First-principles data

| compound | space group | system | theory | remark | result |
|---|---|---|---|---|---|
| 2H-AlN | - | pair made of silicon replacing aluminum and hafnium replacing aluminum | HSE06 | - | (+2/+1) charge transition level above the VBM 4.32 eV; (+2/+1) charge transition level below the CBM 1.28 eV; (+1/0) charge transition level above the VBM 4.66 eV; (+1/0) charge transition level below the CBM 0.94 eV; (0/-1) charge transition level above the VBM 4.92 eV; (0/-1) charge transition level below the CBM 0.68 eV |
| CsBiCrCl6 | C2, monoclinic | - | r2SCAN+U+rVV10 | - | energy above the convex hull 63 meV atom⁻¹; D_calc 3.29 g cm⁻³; formation energy per atom including spin-orbit coupling -1.424 eV per atom |
| KLi3Th2Se6 | C2/m | - | HSE06 | - | theoretical smallest direct gap 2.57 eV; theoretical SOC-corrected band gap 2.45 eV; theoretical SOC-corrected minimum direct gap 2.53 eV |
| P-3m1 Ag2F(01-11) on I41/amd HfSiO4(100) | - | - | r2SCAN+rVV10 | - | minimum atom–atom distance between film and substrate 2.04 Å; dipole potential step across the interface -0.733 eV |
| BaSrCaF6 | Imm2, orthorhombic | - | PBEsol | - | static relative permittivity 8.8 |
| ZnNiCr4Te8 | F-43m, cubic | - | r2SCAN | the magnetic order is undecided | max. atomic moment 3.12 μ_B; magnetization 0.34 T; magnitude of the spin polarisation P at the Fermi energy 65 %; energy of the lowest non-ferromagnetic order relative to the ferromagnetic state 1 meV per magnetic atom |
| CdGaAsS | R3m | V on Ga's site, in the growth that favours it most | r2SCAN with HSE06 band edges | further charges may be stable | E_form (E_F at midgap) 1.13 eV |
| NiAgCu2In2 | P3m1 | - | optPBE-vdW | - | density of states N(E) averaged over approximately E_F ± 0.2 eV 0.300 states/eV per atom |
| LiCu2Si | Fm-3m, cubic | - | PBEsol with the coupling to phonons | - | electronic heat capacity coefficient γ_el 2.66 mJ/(mol K²) |
| Ag5AsS5 | C2/m, monoclinic | - | r2SCAN | - | enthalpy of formation -0.06 eV per atom |
| Zr6FeBi2 | P-62m, hexagonal | - | r2SCAN | - | B_0 104 GPa |
| Sr2CaAsN | Imma, orthorhombic | - | r2SCAN + spin-orbit coupling | - | energy separation of the spin-split valence bands 0.00 meV; VB spin-splitting coefficient α 0.00 eV Å; conduction-band spin splitting 0.00 meV; spin-splitting coefficient α_CB 0.00 eV Å |